GaVO4 (R3c) was studied in a learned potential, harmonic, at constant volume, without any electrons' part, on a structure that the potential relaxed and DFT didn't, where its lattice specific heat C_v at 298 K (harmonic phonons, ML potential) equals 107.4 J/(mol K).

Within r²SCAN, La4Pd2Sn5 (C2/m) is found to have an energy above hull (E_hull) of 0.0 meV/atom, a cohesive energy of the solid of 4.58 eV/atom, an electronic density of states at the Fermi level N(E_F) of 0.50 per eV per atom, a Sommerfeld constant without mass enhancement of 13.0 mJ/(mol K²), a calculated density of 7.47 g/cm^3 and an E_form (SOC) of -0.924 eV/atom.

Within PBEsol+DMFT, Zr3RuAl3Sn2 (P-62m) is found to have a Sommerfeld coefficient of 12.420 mJ/(mol K²).

Within r²SCAN, ScAgGe (P-62m) is found to have an energy above hull (E_hull) of 0.0 meV/atom, a cohesive energy of the solid of 4.19 eV/atom, an electronic density of states at the Fermi level N(E_F) of 0.15 per eV per atom, a Sommerfeld constant without mass enhancement of 1.05 mJ/(mol K²) and a calculated density of 6.79 g/cm^3.

Within PET-OMAD-S (machine-learned potential), Ca3S2Se (Immm) is found to have a lowest zone-center optical phonon frequency (negative if imaginary) of 119.4 cm^-1, a mean coefficient of linear thermal expansion at T = 300 K of 14.82 ppm/°C, an average Grüneisen parameter at 300 K of 1.499, a C_p at 300 K of 142.80 J/(mol K) and an absolute entropy at 298.15 K of 185.04 J/(mol K).

Within r2SCAN+rVV10, Ba2LaPt (Amm2) is found to have an energy above hull (E_hull) of 97 meV/atom, a cohesive energy of the solid of 4.22 eV/atom, an electronic density of states at the Fermi level N(E_F) of 0.83 per eV per atom, a Sommerfeld constant without mass enhancement of 7.80 mJ/(mol K²), a calculated density of 5.93 g/cm^3 and an E_form (SOC) of -0.499 eV/atom.

The (100) surface of Ti3Au4Al (I4/mmm) (4.4 Å film) was studied in PBEsol+DMFT, where its Sommerfeld coefficient equals 88.24 mJ/(mol K²).

NiAg2CuO4 (P2/m) (+1% (001) biaxial strain, out-of-plane dimension fixed) was studied in PBEsol+DMFT, where its Sommerfeld coefficient equals 15.976 mJ/(mol K²).

Within r2SCAN+rVV10, Sn3Se (Pmm2) is found to have an energy above hull (E_hull) of 75 meV/atom, a cohesive energy of the solid of 3.44 eV/atom, an electronic density of states at the Fermi level N(E_F) of 0.35 per eV per atom, a Sommerfeld constant without mass enhancement of 3.32 mJ/(mol K²), a calculated density of 6.61 g/cm^3 and an E_form (SOC) of -0.159 eV/atom.

Sc2RuAg (Fm-3m) was studied in r²SCAN, where its energy above hull (E_hull) equals 80 meV/atom, its cohesive energy of the solid equals 4.75 eV/atom, its electronic density of states at the Fermi level N(E_F) equals 0.56 per eV per atom, its Sommerfeld constant without mass enhancement equals 5.32 mJ/(mol K²) and its calculated density equals 6.96 g/cm^3.

NiAs-type IrSn was studied in r²SCAN, where its absolute entropy at 298.15 K equals 79.44 J/(mol K).

Within r2SCAN+rVV10, r-BS (R-3m) is found to have a heat capacity at 50 K and constant volume of 1.6 J/(mol K), a heat capacity at 100 K and constant volume of 8.0 J/(mol K), a heat capacity at 200 K and constant volume of 21.8 J/(mol K), a heat capacity at 298 K and constant volume of 31.4 J/(mol K), a heat capacity at 600 K and constant volume of 43.4 J/(mol K) and a heat capacity at 1000 K and constant volume of 47.4 J/(mol K).